Crystal; Space group; Theory; Result
K2CdCl4; Cmmm; r2SCAN+rVV10; volume of the conventional unit cell (Z = 2) 449.1 Å³
intermetallic YPtZn; Pnma; r2SCAN; volume of the conventional unit cell (Z = 4) 232.4 Å³